Calculated properties

According to HSEsol, B2 AuCs has a unit cell volume of 75.30 Å³ and a number of formula units Z of 1. At the DFT-r2SCAN level, tetragonal Ti$_{2}$ZrBa$_{3}$O$_{9}$ (P4/mmm, tetragonal) shows a unit cell volume (Z = 1) of 202.7 Å³. According to DFT-HSE06, trigonal Mo$_{2}$InCsO$_{8}$ (P$\bar{3}$m1, trigonal) has a unit cell volume (12 atoms) of 248.2 Å³. According to DFT-r2SCAN, orthorhombic BiPb$_{4}$In (Amm2, orthorhombic) has a cell volume V of 366.6 Å³ and a number of formula units Z of 2. At the DFT-PBE level, orthorhombic VCr$_{2}$SbO$_{8}$ (Imm2, orthorhombic) shows a unit cell volume (Z = 2) of 252.0 Å³. At the SevenNet-l3i5 (machine-learned potential) level, trigonal Cs$_{3}$Sb$_{2}$Br$_{9}$ (P$\bar{3}$m1, trigonal) shows a unit cell volume (Z = 1) of 573.5 Å³. According to DFT (LDA), monoclinic GaInAs$_{2}$ (Cm, monoclinic) has a cell volume of 397.0 Å³ and a number of formula units Z of 4. At the r2SCAN+rVV10 level, Cr2OCl2 (C2/m) shows a unit-cell volume of 174.5 Å³, a number of atoms in the cell of 10 and a volume per atom of 17.45 Å³. At the rev-vdW-DF2 level, Ga2O2ClBr (Pmm2) shows a cell volume of 102.7 Å³ and a number of formula units Z of 1. According to TPSS, fcc Co has a conventional cell volume of 42.20 Å³ and a number of atoms in the cell of 4. According to DFT-r2SCAN, rhombohedral Al$_{8}$As$_{3}$Sb$_{5}$ (R3m, rhombohedral) has a cell volume V (hexagonal axes) of 1295 Å³, a number of formula units Z of 3 and a volume per atom of 26.98 Å³. According to PET-OMat-S+D3(BJ) (machine-learned potential), orthorhombic ordered HgS$_{0.5}$Se$_{0.5}$ (Pmc2$_{1}$, orthorhombic) has a unit-cell volume of 221.8 Å³, a number of atoms in the cell of 8 and a volume per atom of 27.72 Å³. According to PBE+D3(BJ), W4S3Se5 (P3m1) has a unit cell volume of 226.6 Å³ and a number of atoms in the cell of 12. At the PET-OMat-S (machine-learned potential) level, rhombohedral Sn$_{2}$Au$_{3}$Co$_{3}$ (R3m, rhombohedral) shows a unit cell volume (hexagonal axes) of 423.7 Å³ and a number of atoms in the cell of 24. According to PET-MAD-S 1.6 (machine-learned potential), In3PSb2 (P3m1) has a cell volume of 190.3 Å³ and a number of formula units Z of 1. According to Tersoff (force field), orthorhombic GeSi$_{2}$ (Imm2, orthorhombic) has a unit-cell volume of 250.2 Å³, a number of formula units Z of 4 and a volume per atom of 20.85 Å³. According to DFT (LDA), orthorhombic Sc$_{2}$SSe$_{2}$ (Immm, orthorhombic) has a cell volume (Z = 2) of 214.5 Å³. At the MACE-MPA-0 (machine-learned potential) level, tetragonal PbInPt$_{2}$Ba$_{2}$Ge$_{4}$ (P4mm, tetragonal) shows a unit cell volume of 245.3 Å³ and a number of formula units Z of 1. At the PET-MAD-S 1.6 (machine-learned potential) level, rhombohedral Al$_{7}$Hg$_{2}$Y$_{3}$ (R$\bar{3}$m, rhombohedral) shows a cell volume V (hexagonal axes, 36 atoms) of 724.9 Å³. According to DFT (LDA), Nb3Te (Pm-3n) has a conventional cell volume of 140.3 Å³ and a number of formula units Z of 2. According to optPBE-vdW, Pb5CdSe6 (C2/m) has a volume of the conventional unit cell (Z = 2) of 705.2 Å³. According to GAM, monoclinic Al$_{2}$BaO$_{4}$ (C2, monoclinic) has a volume of the conventional unit cell of 431.9 Å³ and a number of atoms in the cell of 28. According to EAM (force field), tetragonal AlPdPt$_{2}$ (P4/mbm, tetragonal) (remark: doubtful) has a unit cell volume of 119.4 Å³ and a number of formula units Z of 2. At the vdW-DF-C09 level, InGa7P5As3 (Cm) shows a unit-cell volume of 714.1 Å³ and a number of atoms in the cell of 32. According to DFT-r2SCAN, trigonal IrPbRbH$_{6}$ (P3m1, trigonal) has a unit cell volume (9 atoms) of 129.2 Å³. At the GFN1-xTB (tight binding) level, C2GeSi (R3m) shows a cell volume V (hexagonal axes) of 141.4 Å³ and a number of atoms in the cell of 12. At the DFT-r2SCAN level, monoclinic BaP$_{3}$ (C2/m, monoclinic) shows a unit cell volume of 400.3 Å³ and a number of atoms in the cell of 16. At the rigid-ion Morse (force field) level, tetragonal ordered Ge$_{0.5}$Si$_{0.5}$O$_{2}$ (P$\bar{4}$2$_{1}$m, tetragonal) shows a unit cell volume of 106.6 Å³ and a number of atoms in the cell of 12. At the PET-MAD-S 1.6 (machine-learned potential) level, monoclinic PtPdTe$_{2}$ (C2/m, monoclinic) shows a cell volume (8 atoms) of 176.1 Å³. According to DFT (LDA), orthorhombic SnIr$_{2}$ (Pnma, orthorhombic) has a volume of the unit cell (Z = 4) of 188.5 Å³. According to EAM (force field), Al has a unit cell volume (4 atoms) of 66.43 Å³. According to DFT-r2SCAN, monoclinic InZn$_{2}$Ca$_{2}$ (C2/m, monoclinic) has a cell volume (Z = 4) of 498.2 Å³.